DFT results

With r2SCAN+rVV10 shifted to the HSE06 gap, we obtain for Tl₂ZrB₂O₆ (R3̄m) a refractive index n (λ → ∞) of 2.07, a high-frequency dielectric constant of 4.28, an index of refraction at 589 nm of 2.13, a zero-frequency electronic birefringence Δn(0) of 0.116, a birefringence (λ = 589 nm) of 0.129 and a V-number of 24.
With r2SCAN shifted to the HSE06 gap, we obtain for CsC₄O₂N₂H₃S (C2/m) a refractive index n (λ → ∞) of 1.78, a high-frequency dielectric constant of 3.18, an index of refraction at 589 nm of 1.84, a zero-frequency electronic birefringence Δn(0) of 0.366, a birefringence (λ = 589 nm) of 0.424 and a V-number of 20.
With r2SCAN shifted to the HSE06 gap, we obtain for Li6OCl4 (R-3c) a refractive index n (λ → ∞) of 1.67, a high-frequency dielectric constant of 2.80, an index of refraction at 589 nm of 1.69, a zero-frequency electronic birefringence Δn(0) of 0.001, a birefringence (λ = 589 nm) of 0.001 and a V-number of 50.
Calculations on Rh₅V₄As₅ (I4̄) with r2SCAN shifted to the HSE06 gap yield a refractive index n (λ → ∞) of 4.47, a high-frequency dielectric constant of 20.0, an index of refraction at 589 nm of 6.12, a zero-frequency electronic birefringence Δn(0) of 0.015, a birefringence (λ = 589 nm) of 0.430 and a lowest photon energy with direct absorption coefficient α_dir ≥ 1 μm⁻¹ of 1.63 eV.
Calculations on CdNa₂F₄ (Pbam) with r2SCAN shifted to the HSE06 gap yield a refractive index n (λ → ∞) of 1.43, a high-frequency dielectric constant of 2.05, an index of refraction at 589 nm of 1.44, a zero-frequency electronic birefringence Δn(0) of 0.010, a birefringence (λ = 589 nm) of 0.011 and a V-number of 74.
With r2SCAN shifted to the HSE06 gap, we obtain for SrBaNF (R3m) a refractive index n (λ → ∞) of 2.19, a high-frequency dielectric constant of 4.79, an index of refraction at 589 nm of 2.34, a zero-frequency electronic birefringence Δn(0) of 0.091, a birefringence (λ = 589 nm) of 0.131 and a V-number of 9.2.
Calculations on GaAg₂AsSe₄ (I4̄) with r2SCAN+rVV10 shifted to the HSE06 gap yield a refractive index n (λ → ∞) of 3.10, a high-frequency dielectric constant of 9.59, an index of refraction at 589 nm of 3.95, a zero-frequency electronic birefringence Δn(0) of 0.031, a birefringence (λ = 589 nm) of 0.031 and a lowest photon energy with direct absorption coefficient α_dir ≥ 1 μm⁻¹ of 1.76 eV.
With r2SCAN+U shifted to the HSE06 gap, we obtain for Li₂GeVO₅ (P4/nmm) a refractive index n (λ → ∞) of 1.83, a high-frequency dielectric constant of 3.33, an index of refraction at 589 nm of 1.85, a zero-frequency electronic birefringence Δn(0) of 0.107, a birefringence (λ = 589 nm) of 0.112 and a V-number of 42.
With r2SCAN shifted to the HSE06 gap, we obtain for RbNaCeF6 (P-31c) a refractive index n (λ → ∞) of 1.42, a high-frequency dielectric constant of 2.02, an index of refraction at 589 nm of 1.43, a zero-frequency electronic birefringence Δn(0) of 0.025, a birefringence (λ = 589 nm) of 0.026 and a V-number of 48.
Calculations on MnTi₃Sn₂P₆O₂₄ (R3) with r2SCAN+U shifted to the HSE06 gap yield a refractive index n (λ → ∞) of 1.87, a high-frequency dielectric constant of 3.49, an index of refraction at 589 nm of 1.92, a zero-frequency electronic birefringence Δn(0) of 0.026, a birefringence (λ = 589 nm) of 0.030 and a V-number of 18.
Calculations on SnGaF₅ (C2/c) with r2SCAN shifted to the HSE06 gap yield a refractive index n (λ → ∞) of 1.67, a high-frequency dielectric constant of 2.80, an index of refraction at 589 nm of 1.70, a zero-frequency electronic birefringence Δn(0) of 0.077, a birefringence (λ = 589 nm) of 0.093 and a V-number of 29.
With r2SCAN+rVV10 shifted to the HSE06 gap, we obtain for Mg₂BaRb₃Cl₉ (P3̄m1) a refractive index n (λ → ∞) of 1.63, a high-frequency dielectric constant of 2.66, an index of refraction at 589 nm of 1.65, a zero-frequency electronic birefringence Δn(0) of 0.019, a birefringence (λ = 589 nm) of 0.021 and a V-number of 49.
Calculations on Ta₃Br₇ (Cmce) with r2SCAN+rVV10 shifted to the HSE06 gap yield a refractive index n (λ → ∞) of 2.65, a high-frequency dielectric constant of 7.03, an index of refraction at 589 nm of 3.42, a zero-frequency electronic birefringence Δn(0) of 0.088, a birefringence (λ = 589 nm) of 3.018 and a lowest photon energy with direct absorption coefficient α_dir ≥ 1 μm⁻¹ of 1.74 eV.
Calculations on MoO₉HS₂ (P2₁/c) with r2SCAN+U+rVV10 shifted to the HSE06 gap yield a refractive index n (λ → ∞) of 1.83, a high-frequency dielectric constant of 3.34, an index of refraction at 589 nm of 1.87, a zero-frequency electronic birefringence Δn(0) of 0.088, a birefringence (λ = 589 nm) of 0.093 and a V-number of 25.
With r2SCAN shifted to the HSE06 gap, we obtain for V₂YLuO₈ (I4̄m2) a refractive index n (λ → ∞) of 2.05, a high-frequency dielectric constant of 4.20, an index of refraction at 589 nm of 2.10, a zero-frequency electronic birefringence Δn(0) of 0.164, a birefringence (λ = 589 nm) of 0.179 and a V-number of 28.
With r2SCAN shifted to the HSE06 gap + spin-orbit coupling, we obtain for PuBaCs₂O₆ (Fm3̄m) a refractive index n (λ → ∞) of 2.00, a high-frequency dielectric constant of 4.02, an index of refraction at 589 nm of 2.12, a lowest photon energy with direct absorption coefficient α_dir ≥ 1 μm⁻¹ of 2.60 eV, a calculated offset of the absorption onset above the band gap of 0.55 eV and a lowest photon energy with direct absorption coefficient α_dir ≥ 10 μm⁻¹ of 2.78 eV.